Calculated properties

1. Ti4PtLi [P4/mmm, #123]: r2SCAN cell volume 100.5 Å³, number of atoms in the cell 6
2. nitrogen (N) [P-1, #2]: r2SCAN+D3(BJ) (remark: doubtful) cell volume (4 atoms) 84.33 Å³
3. Zr2Co2Cu [Immm, #71]: HSE06 cell volume 153.3 Å³, number of atoms in the cell 10, volume per atom 15.33 Å³
4. Sc6As3P2Se [C2/m, #12]: r2SCAN cell volume (24 atoms) 477.6 Å³
5. Ne63Cl [Fm-3m, #225]: rev-vdW-DF2 cell volume 5760 Å³, number of atoms in the cell 256
6. SrRuO3 [Imma]: r2SCAN cell volume (Z = 4) 243.8 Å³
7. Rb6AsBi [P-6m2, #187]: MACE-MPA-0 (machine-learned potential) cell volume 387.9 Å³, number of formula units Z 1
8. InGe [I-4m2, #119]: PBEsol+SOC cell volume 88.33 Å³, number of formula units Z 2
9. chalcopyrite-type CuPN2: HSE06 cell volume (16 atoms) 153.1 Å³
10. VZrTa2Ge2 [I4mm, #107]: r2SCAN+SOC cell volume 209.8 Å³, number of atoms in the cell 12, volume per atom 17.48 Å³
11. Li3Y2AlN4 [P-3m1]: r2SCAN cell volume 225.8 Å³, number of formula units Z 2
12. CaBiBr2 [R-3m]: r2SCAN+rVV10 cell volume (hexagonal axes) 829.0 Å³, number of atoms in the cell 24, volume per atom 34.54 Å³
13. SrTiIrGa [F-43m, #216]: SCAN cell volume 283.0 Å³, number of atoms in the cell 16, volume per atom 17.69 Å³
14. BaPdP2 [Cmcm]: HSE06 cell volume 334.9 Å³, number of formula units Z 4
15. δ′-NbN [P63/mmc]: r2SCAN cell volume 43.64 Å³, number of formula units Z 2
16. alpha-gallium(III) oxide [R-3c, #167]: MACE-MPA-0 (machine-learned potential) cell volume (hexagonal axes, 30 atoms) 298.8 Å³, volume per atom 9.960 Å³